Simulation summary

At the r²SCAN level, La3Cu4As4O2 in I4/mmm shows an O quadrupolar coupling constant C_Q (absolute value) of 0.398 MHz and a highest nuclear quadrupole resonance frequency of oxygen of 0.119 MHz.

According to r²SCAN, SnSc2LiO in P4/mmm has an O quadrupolar coupling constant C_Q (absolute value) of 0.390 MHz and a highest nuclear quadrupole resonance frequency of oxygen of 0.117 MHz.

According to r²SCAN, PuMgCuSe3 in P2_1/m has a Mg quadrupolar coupling constant C_Q (absolute value) of 2.49 MHz and a highest nuclear quadrupole resonance frequency of magnesium of 0.742 MHz.

According to r²SCAN, Al8Co4Hf in I4/mmm has a Co quadrupolar coupling constant C_Q (absolute value) of 26.3 MHz and a highest nuclear quadrupole resonance frequency of cobalt of 5.15 MHz.

At the r2SCAN+U level, MoSmBa2O6 in P-1 shows a Mo quadrupolar coupling constant C_Q (absolute value) of 3.76 MHz and a highest nuclear quadrupole resonance frequency of molybdenum of 1.12 MHz.

At the r2SCAN+rVV10 level, GaNaTe2 in I4/mcm shows a Ga quadrupolar coupling constant C_Q (absolute value) of 3.44 MHz, a highest nuclear quadrupole resonance frequency of gallium of 1.72 MHz, an electric field gradient V_zz at Te of -35.0 ×10²¹ V/m² and an asymmetry parameter η of the Te EFG tensor of 0.48.

According to r²SCAN, SrAuGa in P-6m2 has a Ga quadrupolar coupling constant C_Q (absolute value) of 38.4 MHz and a highest nuclear quadrupole resonance frequency of gallium of 19.2 MHz.

At the r2SCAN+rVV10 level, Ti2SbSe2 in R-3m shows a Sb quadrupolar coupling constant C_Q (absolute value) of 195 MHz, a highest nuclear quadrupole resonance frequency of antimony of 58.5 MHz, an electric field gradient V_zz at Se of -0.05 ×10²¹ V/m² and an asymmetry parameter η of the Se EFG tensor of 0.00.